Calculated properties

DFT (r2SCAN) gives monoclinic Ca$_2$MnGe$_2$ (space group C2/m) a Ca 3d projected DOS at the Fermi level (states/eV per Ca atom) of 0.19, a Mn 3d projected DOS at the Fermi level (states/eV per Mn atom) of 0.36, a Ge 4s projected DOS at the Fermi level (states/eV per Ge atom) of 0.019 and a Ge 4p projected DOS at the Fermi level (states/eV per Ge atom) of 0.14.